Simulation summary

At the r2SCAN meta-GGA level, MgPd2Sn2 [P-4m2] shows a total magnetic moment of 0.00 μB per formula unit.
According to r2SCAN meta-GGA, Hf5Ge4 [Pnma] has a total magnetic moment of 0.00 μB per formula unit.